Simulation summary

## hexagonal potassium antimonide
LDA results
unit cell volume (Z = 2): 310.3 Å³

## NiPt2 [P21/c]
r2SCAN results
unit cell volume (12 atoms): 168.5 Å³

## LiYO2 [Pnma]
r2SCAN results
conventional cell volume (16 atoms): 198.2 Å³

## ZnCdTe2 [P-4m2]
r2SCAN+D4 results
volume of the conventional unit cell: 125.7 Å³
number of formula units Z: 1

## Y5Cu2Te2 [Cmce]
r2SCAN+rVV10 results
unit cell volume: 926.3 Å³
number of formula units Z: 4

## WSi3C4 [P3m1]
PBEsol results
unit cell volume: 87.40 Å³
number of formula units Z: 1

## Ca2AgCuP2 [P-6m2]
PBEsol results
cell volume (Z = 1): 114.6 Å³

## Nb3SnC [Cmcm]
PET-OMat-S (machine-learned potential) results
volume of the conventional unit cell (20 atoms): 330.2 Å³

## potassium pentafluoroaluminate [P4/mmm]
r2SCAN results
unit cell volume (Z = 1): 128.3 Å³

## Ga3PAs2 [P6_3mc]
PET-MAD-S 1.6 (machine-learned potential) results
cell volume (12 atoms): 263.3 Å³

## FeMn2ReO6 [P21/c]
PBE+U results
unit-cell volume (20 atoms): 224.8 Å³
volume per atom: 11.24 Å³

## InGa2Al3P6 [Cm]
PBE+D4 results
unit cell volume (Z = 2): 506.0 Å³

## tristrontium aluminate [I4/mmm]
r2SCAN results
volume of the conventional unit cell: 283.6 Å³
number of formula units Z: 2

## Mn5Os2Ga [P-4m2]
r2SCAN results
cell volume: 110.3 Å³
number of atoms in the cell: 8

## MgCdZn2S4 [I-42m]
r2SCANh results
unit cell volume (16 atoms): 346.6 Å³

## TlInAs2P4Se12 [P1]
HSE06 results
unit-cell volume: 580.8 Å³
number of atoms in the cell: 20

## Cu3AgGa2Al2Te8 [C2]
SevenNet-l3i5 (machine-learned potential) results
conventional cell volume (Z = 2): 924.6 Å³

## Cs2Sb3As3Te [P-1]
r2SCAN+rVV10 results
conventional cell volume: 742.1 Å³
number of formula units Z: 2

## Y2OsPt3Si4 [P-4m2]
PET-OMat-S (machine-learned potential) results
cell volume V: 171.5 Å³
number of formula units Z: 1
volume per atom: 17.15 Å³

## InBiSe2 [C2/m]
PBEsol results
cell volume: 483.7 Å³
number of atoms in the cell: 16
volume per atom: 30.23 Å³

## Heusler Rh2CuSn [Fm-3m]
LAK results
unit cell volume (Z = 4): 246.6 Å³
volume per atom: 15.41 Å³

## tantala [I4/mmm]
SevenNet-0 (machine-learned potential) results
cell volume (Z = 2): 270.0 Å³

## BaSrHf2O6 [P4/mmm]
PBE results
volume of the conventional unit cell (10 atoms): 146.6 Å³
volume per atom: 14.66 Å³

## CuZrTiS4 [Imma]
r2SCAN results
conventional cell volume (28 atoms): 532.3 Å³

## Y2Pd3ZnGe4 [P-4m2]
r2SCAN results
unit-cell volume: 182.2 Å³
number of atoms in the cell: 10

## GeSi7As6 [C2/m]
r2SCAN results
cell volume: 1366 Å³
number of formula units Z: 4
volume per atom: 24.39 Å³

## YScNb3C4 [Cm]
PBEsol results
volume of the unit cell: 238.1 Å³
number of atoms in the cell: 18

## La2Sc2GeSi [I4mm]
PET-OMAD-S (machine-learned potential) results
unit cell volume: 294.5 Å³
number of atoms in the cell: 12

## wurtzite CdSe [P63mc]
LAK results
volume of the unit cell: 121.7 Å³
number of formula units Z: 2

## wurtzite GaP [P63mc]
PBEsol results
unit cell volume: 80.26 Å³
number of atoms in the cell: 4

## FeMn2CSn [P4/mmm]
r2SCAN results
remark: doubtful
volume of the conventional unit cell (Z = 1): 67.11 Å³

## Sr3LaCo2O8 [Amm2]
r2SCAN+U results
volume of the unit cell: 363.4 Å³
number of atoms in the cell: 28